compound; space group; theory; result
BaLiP; P63/mmc, no. 194; r2SCAN+rVV10 shifted to the HSE06 gap; "computed E_onset − Eg 0.04 eV; threshold energy for direct absorption of 10 per micrometer 2.27 eV; coefficient of direct absorption for 589 nm light 3.9 per μm; theoretical maximum power conversion efficiency of a 0.5 μm thick solar cell from direct absorption 27.1 %"
SnNpBr6; C2/m, no. 12; r2SCAN+rVV10 shifted to the HSE06 gap; "computed E_onset − Eg 0.07 eV; theoretical maximum power conversion efficiency of a 0.5 μm thick solar cell from direct absorption 22.8 %"
InBiNa2Cl6; R3, no. 146; r2SCAN shifted to the HSE06 gap + spin-orbit coupling; "computed E_onset − Eg 0.03 eV; threshold energy for direct absorption of 10 per micrometer 2.80 eV; coefficient of direct absorption for 589 nm light 0.00 per μm; theoretical maximum power conversion efficiency of a 0.5 μm thick solar cell from direct absorption 6.5 %"
Pu2ScTl3Te6; C2/m, no. 12; r2SCAN+rVV10 shifted to the HSE06 gap; "computed E_onset − Eg 0.33 eV; threshold energy for direct absorption of 10 per micrometer 2.40 eV; coefficient of direct absorption for 589 nm light 6.9 per μm; theoretical maximum power conversion efficiency of a 0.5 μm thick solar cell from direct absorption 24.0 %"
IrCo3Sb12; R-3, no. 148; r2SCAN shifted to the HSE06 gap + spin-orbit coupling; "computed E_onset − Eg 0.00 eV; threshold energy for direct absorption of 10 per micrometer 1.58 eV; coefficient of direct absorption for 589 nm light 46 per μm; theoretical maximum power conversion efficiency of a 0.5 μm thick solar cell from direct absorption 13.5 %"
UNa3I2Br6; C2/m, no. 12; r2SCAN+U shifted to the HSE06 gap; "computed E_onset − Eg 0.04 eV; threshold energy for direct absorption of 10 per micrometer 1.62 eV; coefficient of direct absorption for 589 nm light 4.4 per μm; theoretical maximum power conversion efficiency of a 0.5 μm thick solar cell from direct absorption 28.8 %"
Hg2SrF8; I422, no. 97; r2SCAN shifted to the HSE06 gap; "computed E_onset − Eg 0.02 eV; threshold energy for direct absorption of 10 per micrometer 2.38 eV; coefficient of direct absorption for 589 nm light 0.00 per μm; theoretical maximum power conversion efficiency of a 0.5 μm thick solar cell from direct absorption 3.6 %"
Rb4AsH; C2/c, no. 15; r2SCAN+rVV10 shifted to the HSE06 gap; "computed E_onset − Eg 0.13 eV; threshold energy for direct absorption of 10 per micrometer 1.24 eV; coefficient of direct absorption for 589 nm light 20 per μm; theoretical maximum power conversion efficiency of a 0.5 μm thick solar cell from direct absorption 25.8 %"
HgLi2SiTe4; I-42m, no. 121; r2SCAN+rVV10 shifted to the HSE06 gap; "computed E_onset − Eg 0.09 eV; threshold energy for direct absorption of 10 per micrometer 2.35 eV; coefficient of direct absorption for 589 nm light 5.0 per μm; theoretical maximum power conversion efficiency of a 0.5 μm thick solar cell from direct absorption 27.1 %"
Ag2CdSiTeS3; Cm; r2SCAN shifted to the HSE06 gap; "computed E_onset − Eg 0.53 eV; threshold energy for direct absorption of 10 per micrometer 3.22 eV; coefficient of direct absorption for 589 nm light 1.5 per μm; theoretical maximum power conversion efficiency of a 0.5 μm thick solar cell from direct absorption 17.6 %"
VAgLi2Se4; I-4, no. 82; r2SCAN shifted to the HSE06 gap; "computed E_onset − Eg 0.49 eV; threshold energy for direct absorption of 10 per micrometer 2.02 eV; coefficient of direct absorption for 589 nm light 21 per μm; theoretical maximum power conversion efficiency of a 0.5 μm thick solar cell from direct absorption 17.5 %"
Na3RaAs2; Immm; r2SCAN+rVV10 shifted to the HSE06 gap; "computed E_onset − Eg 0.09 eV; threshold energy for direct absorption of 10 per micrometer 1.77 eV; coefficient of direct absorption for 589 nm light 16 per μm; theoretical maximum power conversion efficiency of a 0.5 μm thick solar cell from direct absorption 30.6 %"
Ac2PH2I; P-3m1, no. 164; r2SCAN shifted to the HSE06 gap; "computed E_onset − Eg 0.28 eV; threshold energy for direct absorption of 10 per micrometer 2.74 eV; coefficient of direct absorption for 589 nm light 0.00 per μm; theoretical maximum power conversion efficiency of a 0.5 μm thick solar cell from direct absorption 11.0 %"
Li2RbP; Pmmn, no. 59; r2SCAN shifted to the HSE06 gap; "computed E_onset − Eg 0.51 eV; threshold energy for direct absorption of 10 per micrometer 2.65 eV; coefficient of direct absorption for 589 nm light 1.8 per μm; theoretical maximum power conversion efficiency of a 0.5 μm thick solar cell from direct absorption 18.9 %"
IrAs3O9; P-1, no. 2; r2SCAN shifted to the HSE06 gap; "computed E_onset − Eg 0.56 eV; threshold energy for direct absorption of 10 per micrometer 3.63 eV; coefficient of direct absorption for 589 nm light 0.00 per μm; theoretical maximum power conversion efficiency of a 0.5 μm thick solar cell from direct absorption 3.1 %"
RbNp2SbS8; Cm; r2SCAN+rVV10 shifted to the HSE06 gap; "computed E_onset − Eg 0.33 eV; threshold energy for direct absorption of 10 per micrometer 2.63 eV; coefficient of direct absorption for 589 nm light 0.14 per μm; theoretical maximum power conversion efficiency of a 0.5 μm thick solar cell from direct absorption 15.1 %"